r²SCAN with HSE06 band edges gives F on O's site in spinel ZnIn2O4 in Fd-3m (in the growth that favours it most) a defect formation energy of the +1 charge state for E_F at the valence band edge of -2.78 eV and a defect formation energy of the 0 charge state for E_F at the valence band edge of 0.14 eV.

r²SCAN with HSE06 band edges predicts that chlorine replacing oxygen in B5 O12 Tm3 in No. 53 (site 4h at 0 0.24 0.93, in the growth that favours it most) has a defect formation energy of the +1 charge state for E_F at the valence band edge of -1.18 eV and a defect formation energy of the -1 charge state for E_F at the valence band edge of 10.62 eV.

r²SCAN with HSE06 band edges gives sulfur replacing oxygen in B-type Sc2O3 in No. 12 (site 2a at 0 0 0, in the growth that favours it most) (remark: further charges may be stable) a defect formation energy of the 0 charge state for E_F at the valence band edge of 1.80 eV.

r²SCAN with HSE06 band edges gives nitrogen replacing sulfur in ordered Cd0.5Zn0.5S in No. 33 (site 4a at 0.07 0.61 0.64, in the growth that favours it most) (remark: further charges may be stable) a defect formation energy of the +2 charge state for E_F at the valence band edge of 2.80 eV, a defect formation energy of the +1 charge state for E_F at the valence band edge of 3.02 eV, a defect formation energy of the 0 charge state for E_F at the valence band edge of 3.14 eV and a defect formation energy of the -1 charge state for E_F at the valence band edge of 3.86 eV.

r²SCAN+rVV10 with HSE06 band edges predicts that antimony replacing selenium in 2H ε-GaSe (site 2i at 2/3 1/3 0.15, in the growth that favours it most) has a defect formation energy of the +1 charge state for E_F at the valence band edge of 1.91 eV, a defect formation energy of the 0 charge state for E_F at the valence band edge of 1.32 eV and a defect formation energy of the -1 charge state for E_F at the valence band edge of 1.54 eV.

r²SCAN with HSE06 band edges predicts that a nitrogen vacancy in C3 N6 Sc2 in No. 167 (in equilibrium with the phases into which the crystal would decompose) (remark: further charges may be stable) has a defect formation energy of the +1 charge state for E_F at the valence band edge of -0.40 eV, a defect formation energy of the 0 charge state for E_F at the valence band edge of 3.12 eV and a defect formation energy of the -1 charge state for E_F at the valence band edge of 7.01 eV.

r²SCAN+rVV10 with HSE06 band edges gives an aluminum-on-copper antisite defect in Al1 Cu1 Hg2 Se4 in No. 82 (in the growth that favours it most) (remark: further charges may be stable) a defect formation energy of the +2 charge state for E_F at the valence band edge of -0.76 eV, a defect formation energy of the +1 charge state for E_F at the valence band edge of 0.10 eV and a defect formation energy of the 0 charge state for E_F at the valence band edge of 0.97 eV.

r²SCAN with HSE06 band edges predicts that an indium-on-copper antisite defect in Cu2 Hg1 In2 S5 in No. 8 (site 2a at 0 0 0, in the growth that favours it most) (remark: further charges may be stable) has a defect formation energy of the +2 charge state for E_F at the valence band edge of -0.28 eV, a defect formation energy of the +1 charge state for E_F at the valence band edge of 0.45 eV and a defect formation energy of the 0 charge state for E_F at the valence band edge of 1.18 eV.

r²SCAN with HSE06 band edges gives hydrogen at an interstitial site in Ag3 Bi1 Cd2 O6 in No. 12 (in equilibrium with the phases into which the crystal would decompose) (remark: further charges may be stable) a defect formation energy of the +1 charge state for E_F at the valence band edge of -0.04 eV.

r²SCAN with HSE06 band edges predicts that a strontium vacancy in N2 Sr2 Zn1 in No. 139 (in the growth that favours it most) has a defect formation energy of the +2 charge state for E_F at the valence band edge of 3.20 eV and a defect formation energy of the -2 charge state for E_F at the valence band edge of 5.78 eV.

r²SCAN with HSE06 band edges gives Cl on O's site in pseudowollastonite (CaSiO3) in C2/c (site 8f at 0.15 0.15 0.19, in the growth that favours it most) a defect formation energy of the +1 charge state for E_F at the valence band edge of -1.78 eV, a defect formation energy of the 0 charge state for E_F at the valence band edge of 3.43 eV and a defect formation energy of the -1 charge state for E_F at the valence band edge of 7.67 eV.

r²SCAN with HSE06 band edges predicts that Tb on Sr's site in matlockite-type SrClF in P4/nmm (in the growth that favours it most) (remark: further charges may be stable) has a defect formation energy of the +1 charge state for E_F at the valence band edge of -5.15 eV and a defect formation energy of the -1 charge state for E_F at the valence band edge of 9.22 eV.

r²SCAN with HSE06 band edges gives the germanium self-interstitial in diamond-cubic Ge (in the growth that favours it most) a defect formation energy of the +2 charge state for E_F at the valence band edge of 3.34 eV, a defect formation energy of the +1 charge state for E_F at the valence band edge of 3.87 eV, a defect formation energy of the 0 charge state for E_F at the valence band edge of 3.84 eV, a defect formation energy of the -1 charge state for E_F at the valence band edge of 4.72 eV and a defect formation energy of the -2 charge state for E_F at the valence band edge of 6.21 eV.

r²SCAN+rVV10 with HSE06 band edges gives zirconium replacing thulium in I1 O1 Tm1 in No. 129 (in the growth that favours it most) a defect formation energy of the +1 charge state for E_F at the valence band edge of -2.44 eV and a defect formation energy of the 0 charge state for E_F at the valence band edge of 0.50 eV.

r²SCAN with HSE06 band edges predicts that carbon replacing germanium in Ge3 Ru2 in No. 60 (site 8d at 0.07 0.22 0.96, in the growth that favours it most) has a defect formation energy of the 0 charge state for E_F at the valence band edge of 2.94 eV and a defect formation energy of the -2 charge state for E_F at the valence band edge of 4.74 eV.

r²SCAN with HSE06 band edges predicts that interstitial H in K2AgSb3O9 in Pn-3 (in the growth that favours it most) has a defect formation energy of the +1 charge state for E_F at the valence band edge of -1.02 eV, a defect formation energy of the 0 charge state for E_F at the valence band edge of 1.84 eV and a defect formation energy of the -1 charge state for E_F at the valence band edge of 4.71 eV.